DFT results

At the r2SCAN meta-GGA level, Rb2AsCl5 (I4mm) shows a softest optical mode frequency at q = 0 (negative if unstable) of 38.84 cm-1, a mean clamped-ion dielectric constant of 2.836, an isotropically averaged refractive index n(λ → ∞) of 1.684 and a birefringence n∥ − n⊥ relative to the optic axis of -0.158.

At the r2SCAN meta-GGA level, the (100) surface of Zn3Ga2Se6 (C2) shows a surface formation energy of 0.47 J/m².

At the r2SCAN+rVV10 level, monoclinic Rb₄AuBr₇ (C2/m) shows a NN Au–Br separation of 2.44 angstrom, a minimum Br–Br interatomic distance of 2.77 angstrom and a NN Rb–Br separation of 3.29 angstrom.

At the r2SCAN+U level, tetragonal NaCeO₂ (I4₁/amd) shows a NN Ce–O separation of 2.41 angstrom and a NN Na–O separation of 2.41 angstrom.

At the r2SCAN meta-GGA level, tetragonal LaY₂Al (P4/mmm) shows a bulk modulus K of 42 GPa.

According to r2SCAN+rVV10 with HSE06 band edges, a H interstitial in orthorhombic ordered Cd₀.₂₅Zn₀.₇₅Se (Amm2) (in the growth that favours it most) has a formation energy in the +1 charge state with the Fermi level at the valence band maximum of 0.85 eV, a formation energy in the 0 charge state with the Fermi level at the valence band maximum of 2.78 eV and a formation energy in the -1 charge state with the Fermi level at the valence band maximum of 3.57 eV.

According to r2SCAN shifted to the HSE06 gap, trigonal YCuZnP₂ (P3m1) has a calculated absorption onset energy minus bandgap of 1.05 eV, a threshold energy for direct absorption of 10 per micrometer of 1.88 eV, a direct absorption coefficient at 589 nm of 40 per μm and a photovoltaic efficiency limit of a 0.5 μm film from direct optical transitions of 5.6 %.

At the r2SCAN+rVV10 level, monoclinic Tl₄N₂Br₅ (C2/m) shows a 6s-projected electron count per Tl site in the occupied bands of 1.9, a thallium 6s band centre (filled states only, Fermi level at zero) of -4.01 eV, a 6p-projected electron count per Tl site in the occupied bands of 0.7, a thallium 6p band centre (filled states only, Fermi level at zero) of -2.68 eV, a 2p-projected electron count per N site in the occupied bands of 3.0 and a nitrogen 2p band centre (filled states only, Fermi level at zero) of -6.59 eV.

According to DFT-LDA, A15 V₃Au (+2.4% biaxial strain in the (001) plane) has a softest optical mode frequency at q = 0 (negative if unstable) of 65.86 cm-1.

At the r2SCAN meta-GGA level, monoclinic CaPN (P2₁/m) shows a V/N of 16.7 Å^3/atom.

At the r2SCAN+rVV10 level, rhombohedral Ge₂AlTaO₆ (R3) shows a heat of formation of -2.41 eV atom⁻¹.

At the r2SCAN+U level, CuTi2O2(PO4)2 (P21/c) shows a 3d-projected electron count per Cu site in the occupied bands of 9.2, a normalized first moment of the occupied Cu 3d projected density of states about the VBM of -3.01 eV, a 3d-projected electron count per Ti site in the occupied bands of 1.9, a normalized first moment of the occupied Ti 3d projected density of states about the VBM of -3.31 eV, a 3p-projected electron count per P site in the occupied bands of 1.0 and a normalized first moment of the occupied P 3p projected density of states about the VBM of -5.46 eV.

According to r2SCAN meta-GGA, rhombohedral Rb₂Al(IO₃)₆ (R3̄) has a Fermi-level density of states of 0.30 per eV per atom.

At the r2SCAN meta-GGA level, ErAuSn (P63mc) shows a heat of formation of -0.89 eV atom⁻¹.

At the r2SCAN meta-GGA level, the (0001) surface of LiNiSb2 (P-3m1) (no spin) shows a workfunction of 2.59 eV.

According to r2SCAN+rVV10 with HSE06 band edges, a Ga vacancy defect in monoclinic ordered CuIn₀.₅Ga₀.₅TeSe (C2) (in the growth that favours it most) (remark: further charges may be stable) has a formation energy in the -2 charge state with the Fermi level at the valence band maximum of 2.32 eV and a formation energy in the -3 charge state with the Fermi level at the valence band maximum of 3.00 eV.

According to r2SCAN+U, In2VF4 (I4/mmm) has a largest sphere-integrated spin magnetisation of 2.24 μ_B.

According to r2SCAN meta-GGA, Sc5Ir4Si10 (P4/mbm) has a density of states at the Fermi level with spin-orbit coupling of 0.38 per eV per atom and an E_coh (SOC) of 5.74 eV atom⁻¹.

According to HSE06 hybrid DFT, a (010) slab of orthorhombic Ta₂Pd (Fmmm) (12.8 Å film) has a density of electronic states g(E) within roughly 0.2 eV on either side of the Fermi level of 0.680 states/eV per atom.

According to r2SCAN+rVV10 with HSE06 band edges, Cl substituting for O in monoclinic V₂O₃(SeO₃)₂ (P2₁/c) (site 4e at 0.06 0.54 0.84, in the growth that favours it most) (remark: further charges may be stable) has a defect formation energy E^f for a mid-gap Fermi level of 0.79 eV.

According to GGA-PBEsol, CdHg2In3Sb3Te3 (Cm) has a V/N of 34.6 Å^3/atom.

According to r2SCAN+rVV10 with HSE06 band edges, Fd-3m MgAl2O4(100) on Fd-3m Ge(100), fit 2 has a VBM of MgAl₂O₄ relative to Ge of -4.09 eV and a CBM of MgAl₂O₄ relative to Ge of 2.51 eV.

According to r2SCAN meta-GGA, wurtzite-kesterite Ag₂ZnSiS₄ has a powder SHG coefficient of 7.39 pm/V, a maximum SHG coefficient d for parallel pump and harmonic polarizations of 14.5 pm/V and a Miller coefficient of 0.066 pm/V.

At the r2SCAN meta-GGA level, a (100) slab of orthorhombic K₆AlAs₂ (Ibam) shows a workfunction of 2.42 eV.

At the r2SCAN + spin-orbit coupling level, Y3Co4B4C3 (I4/mmm) shows an anisotropy constant K of -0.71 MJ/m³ and a magnetocrystalline energy of -0.18 meV per magnetic atom.

At the r2SCAN meta-GGA level, orthorhombic Zr₅GeBi₂ (Pbam) shows a calculated band gap including spin-orbit coupling of 0.00 eV.

At the r2SCAN+rVV10 shifted to the HSE06 gap level, monoclinic C₁₂H₁₆K₂MgN₁₂O₁₆ (C2/m) shows a long-wavelength limit of the optical refractive index n∞ of 1.67, an electronic part of the relative permittivity (εel) of 2.78, a n at 589 nm of 1.69, a long-wavelength Δn of 0.315, a refractive-index anisotropy at 589 nm of 0.339 and a reciprocal dispersive power of 43.

According to r2SCAN meta-GGA, orthorhombic Ag₂S (Ama2) has an energy separation between the two highest valence bands of 0.00 eV.

According to r2SCAN meta-GGA, Ba2YRhO6 (Fm-3m) has an optical reflectivity R at 450 nm of 11 %, an optical reflectivity R at 550 nm of 9 %, an optical reflectivity R at 633 nm of 28 % and an optical reflectivity R at 650 nm of 29 %.

At the r2SCAN meta-GGA level, monoclinic Cu₂AgAu₂Al₂ (C2/m) shows an electric field gradient (EFG) Vzz at aluminum nuclei of -0.40 ×10²¹ V/m², an Al-site field-gradient asymmetry parameter of 0.21, an absolute value of eQV_zz/h at the aluminum nucleus of 1.43 MHz and a highest nuclear quadrupole resonance frequency of aluminum of 0.426 MHz.

At the r2SCAN+rVV10 level, LiSm2GaO (P4/mmm) shows a bulk modulus K of 83 GPa.

At the r2SCAN meta-GGA level, tetragonal ThRuSi₃ (I4mm) shows a SC gap of 0.026 meV, a λL of 62 nm, a superconducting coherence length of 3100 nm, a renormalized Sommerfeld coefficient γ0(1 + λep) of 5.1 mJ/(K² mol of formula units), a sum of the spin-up and spin-down DOS at the Fermi energy of 0.32 per eV per atom and a ħΩ_p of 3.7 eV.